Computed values

strontium pyrotantalate [Cmcm] by r²SCAN → formation energy -3.33 eV atom⁻¹
Hg1 Se1 Sn1 Te1 [Cm] by HSE06 → formation energy -0.22 eV atom⁻¹
P1 Rh1 Sm1 [I4₁md] by PBEsol → formation energy -1.16 eV atom⁻¹
Be₂(BO₃)(OH)·H₂O [P1] by r2SCAN+rVV10 → formation energy -2.16 eV atom⁻¹
Ag1 Ca1 Mg3 [Cmmm] by r²SCAN → formation energy -0.16 eV atom⁻¹
Au8 Ta1 Zr1 [Cmmm] by HSE06 → formation energy -0.13 eV atom⁻¹
Ir1 Nb1 Ta1 Ti1 [F4̄3m] by r2SCAN+SOC (remark: doubtful: it includes the strain energy of another functional's geometry) → formation energy -0.54 eV atom⁻¹
pyrite-type nickel disulfide by r²SCAN → formation energy -0.43 eV atom⁻¹ [experiment: formation enthalpy = -34 kcal/mol, or -0.491 eV/atom (298 K)]
ordered LiHf₀.₅Ti₀.₅PtGa [P4̄m2] by r²SCAN → formation energy -0.88 eV atom⁻¹
Co1 Hf1 Sc2 [Pnma] by r²SCAN → formation energy -0.11 eV atom⁻¹
Ni3 P3 Sr2 [Immm] by r²SCAN → formation energy -0.84 eV atom⁻¹
G-phase MnAl₁₂ by r²SCAN → formation energy -0.07 eV atom⁻¹
BeMg3S4 [P-43m] by PBEsol → formation energy -1.28 eV atom⁻¹
F1 Nd1 Te1 [Cmme] by r²SCAN (remark: doubtful: it includes the strain energy of another functional's geometry) → formation energy -2.90 eV atom⁻¹
As3 P2 Sc6 Se1 [C2/m] by r²SCAN → formation energy -1.70 eV atom⁻¹
iron(II) pyrophosphate [P1̄] by r2SCAN+U → formation energy -2.23 eV atom⁻¹
Bi1 In4 P2 Sb1 [P3m1] by PET-OMat-S (machine-learned potential) → formation energy -0.06 eV atom⁻¹
SmMn6Sn6 [P6/mmm] by r²SCAN → formation energy -0.20 eV atom⁻¹
sodium hexachlorohafnate [R3̄] by r2SCAN+rVV10 → formation energy -2.19 eV atom⁻¹ [experiment: Na2HfCl6 (phase not stated): formation enthalpy = -1857 kJ/mol (298 K)]
Al1 O6 Sb1 Zn2 [R3] by PBEsol → formation energy -1.90 eV atom⁻¹
ordered BaTeSe₀.₅S₀.₅ [P1] by PBEsol → formation energy -1.28 eV atom⁻¹
Ga1 Hf1 Nb1 [P4/nmm] by r²SCAN → formation energy -0.45 eV atom⁻¹
ordered Ga₀.₂₅Al₀.₇₅N [I4̄2m] by r²SCAN → formation energy -1.37 eV atom⁻¹
ordered Mg₀.₅Cd₀.₅Se [Pmmn] by PBEsol → formation energy -0.85 eV atom⁻¹
Ag3 Pt12 Sn1 [P4/mmm] by PBEsol → formation energy -0.07 eV atom⁻¹
strontium gallate [P2₁/c] by r2SCANh → formation energy -2.48 eV atom⁻¹
Co3 Y4 [R3̄m] by r²SCAN → formation energy -0.01 eV atom⁻¹
C4 Ca1 Se4 [I4₁/amd] by BEEF-vdW → formation energy 0.14 eV atom⁻¹
Hf2 In1 N1 [P6₃/mmc] by PET-OMat-S (machine-learned potential) → formation energy -1.05 eV atom⁻¹
Ba2 Pt2 Sb1 [C2/c] by r2SCAN+rVV10 → formation energy -0.95 eV atom⁻¹
Pt1 Si1 Zr1 [Pnma] by LDA (remark: doubtful: it includes the strain energy of another functional's geometry) → formation energy -1.23 eV atom⁻¹
Hf1 O4 Zn2 [Pbcn] by r²SCAN → formation energy -2.44 eV atom⁻¹